DFT results

GGA-PBEsol predicts that Co₃Cu [No. 59] has a unit cell volume of 85.03 Å³ and a number of atoms in the cell of 8.